| crystal | space group | functional | remark | B/G | longitudinal wave speed cL [km s⁻¹] | vt [km s⁻¹] | average acoustic velocity [km s⁻¹] | θD [K] | minimum lattice thermal conductivity [W/mK] |
|---|---|---|---|---|---|---|---|---|---|
| VMoS4 | P-6m2 | r²SCAN+rVV10 | - | 1.58 | 4.81 | 2.82 | 3.13 | 356 | 0.85 |
| rhombohedral LaZr4S8 | R-3m, #166 | DFT-r2SCAN | metallic, and in good metals electrons carry most of the heat | 1.56 | 5.14 | 3.02 | 3.35 | 344 | 0.74 |
| orthorhombic In3O2F5 | Pnma, #62 | DFT-r2SCAN | - | 2.29 | 5.40 | 2.84 | 3.17 | 416 | 1.2 |
| hexagonal CsVI3 | P6_3/mmc, #194 | r²SCAN+U+rVV10 | - | 2.53 | 2.27 | 1.16 | 1.29 | 114 | 0.22 |
| orthorhombic BaPtSi2 | Pmmn, #59 | DFT-r2SCAN | metallic, and in good metals electrons carry most of the heat | 2.40 | 4.01 | 2.08 | 2.32 | 245 | 0.57 |
| Li2Mg[B6O7(OH)6]2·2H2O | P-1 | r²SCAN+rVV10 | - | 1.55 | 5.44 | 3.20 | 3.55 | 517 | 1.6 |
| monoclinic Ba6TeSe3S2 | C2/m, #12 | r²SCAN+rVV10 | - | 1.73 | 3.86 | 2.20 | 2.45 | 221 | 0.42 |
| CaTiIr2Ga | I-4m2 | DFT-r2SCAN | metallic, and in good metals electrons carry most of the heat | 3.82 | 4.36 | 1.92 | 2.17 | 244 | 0.65 |
| tetragonal ordered Hf0.2Ti0.8Fe | P4/mmm, #123 | DFT-r2SCAN | metallic, and in good metals electrons carry most of the heat | 1.79 | 6.53 | 3.69 | 4.10 | 517 | 1.4 |
| tetragonal Mn4Co3Rh | I4/mmm, #139 | DFT-r2SCAN | metallic, and in good metals electrons carry most of the heat | 1.90 | 6.22 | 3.46 | 3.85 | 499 | 1.4 |
| triclinic C4H6O6 | P-1, #2 | r²SCAN+rVV10 | - | 1.67 | 5.05 | 2.91 | 3.23 | 481 | 1.5 |
| K3Au3Sb2 | R-3m | r²SCAN+rVV10 | - | 2.14 | 2.48 | 1.33 | 1.48 | 143 | 0.30 |
| FeCoAlGe | F-43m | DFT-r2SCAN | metallic, and in good metals electrons carry most of the heat | 1.59 | 6.39 | 3.74 | 4.15 | 547 | 1.5 |
| hexagonal Sc3PtAl3Si2 | P-62m, #189 | DFT-r2SCAN | metallic, and in good metals electrons carry most of the heat | 1.49 | 6.70 | 3.99 | 4.42 | 510 | 1.2 |
| trigonal Sr3Mn2ScO9 | P-3m1, #164 | r²SCAN+U | metallic, and in good metals electrons carry most of the heat | 1.60 | 7.64 | 4.46 | 4.95 | 647 | 1.8 |
| HoRh2 | Fd-3m | DFT-r2SCAN | metallic, and in good metals electrons carry most of the heat | 2.55 | 4.70 | 2.39 | 2.67 | 308 | 0.79 |
| hexagonal CsTmS2 | P6_3/mmc, #194 | r²SCAN+rVV10 | - | 1.65 | 4.05 | 2.34 | 2.60 | 256 | 0.53 |
| tetragonal La2CrPd3As4 | P-4m2, #115 | DFT-r2SCAN | metallic, and in good metals electrons carry most of the heat | 3.03 | 4.41 | 2.11 | 2.38 | 261 | 0.66 |
| hexagonal Hg3AsS4Cl | P6_3mc, #186 | DFT-r2SCAN | - | 1.96 | 2.76 | 1.52 | 1.69 | 172 | 0.38 |
| cubic elpasolite Cs2KInCl6 | - | r²SCAN+rVV10 | - | 2.20 | 3.32 | 1.77 | 1.98 | 185 | 0.38 |
| monoclinic Cu2ZrTeSeS | C2/m, #12 | DFT-r2SCAN | - | 2.03 | 3.54 | 1.93 | 2.15 | 225 | 0.51 |
| rhombohedral Y4P3 | R-3m, #166 | r²SCAN+rVV10 | metallic, and in good metals electrons carry most of the heat | 1.63 | 5.46 | 3.17 | 3.52 | 359 | 0.77 |
| orthorhombic TlPbI3 | Cmcm, #63 | r²SCAN+rVV10 | - | 3.21 | 2.19 | 1.03 | 1.16 | 100 | 0.20 |
| triclinic C14H12O5 | P-1, #2 | r²SCAN+rVV10 | - | 1.88 | 3.80 | 2.12 | 2.36 | 337 | 1.0 |